Calculated properties

DFT-r2SCAN predicts that Ni2Rh4Pt3 (C2/m) has a mean Bader basin volume V_Bader of Ni of 10.3 Å3, a mean Bader basin volume V_Bader of Rh of 13.7 Å3 and a mean Bader basin volume V_Bader of Pt of 16.1 Å3.

r²SCAN+rVV10 predicts that SnH2F4 (No. 9) has a mean Bader basin volume V_Bader of Sn of 23.2 Å3, a mean Bader basin volume V_Bader of H of 0.9 Å3 and a mean Bader basin volume V_Bader of F of 16.5 Å3.

r²SCAN+rVV10 gives K5OIBr2 (No. 71) a mean Bader basin volume V_Bader of K of 22.2 Å3, a mean Bader basin volume V_Bader of O of 20.0 Å3, a mean Bader basin volume V_Bader of I of 63.5 Å3 and a mean Bader basin volume V_Bader of Br of 47.8 Å3.

DFT-r2SCAN predicts that Sr3Pt3Zn2 (Cmcm) has a mean Bader basin volume V_Bader of Sr of 19.3 Å3, a mean Bader basin volume V_Bader of Pt of 31.1 Å3 and a mean Bader basin volume V_Bader of Zn of 16.8 Å3.

DFT-r2SCAN predicts that Zn5Pd6Rh (No. 65) has a mean Bader basin volume V_Bader of Rh of 15.7 Å3, a mean Bader basin volume V_Bader of Pd of 16.3 Å3 and a mean Bader basin volume V_Bader of Zn of 11.1 Å3.

r²SCAN+rVV10 gives Zn3Sb2(NH3)12S8·2NH3 (No. 2) a mean Bader basin volume V_Bader of Zn of 11.6 Å3, a mean Bader basin volume V_Bader of Sb of 18.6 Å3, a mean Bader basin volume V_Bader of N of 16.8 Å3, a mean Bader basin volume V_Bader of H of 3.8 Å3 and a mean Bader basin volume V_Bader of S of 34.5 Å3.

r²SCAN+U+rVV10 gives iron(III) bromide (FeBr3) (No. 148) a mean Bader basin volume V_Bader of Fe of 10.3 Å3 and a mean Bader basin volume V_Bader of Br of 33.2 Å3.

r²SCAN+U gives Dy2CuS2O14Te2 (No. 2) a mean Bader basin volume V_Bader of Dy of 13.2 Å3, a mean Bader basin volume V_Bader of Cu of 8.8 Å3, a mean Bader basin volume V_Bader of Te of 17.9 Å3, a mean Bader basin volume V_Bader of S of 3.5 Å3 and a mean Bader basin volume V_Bader of O of 14.4 Å3.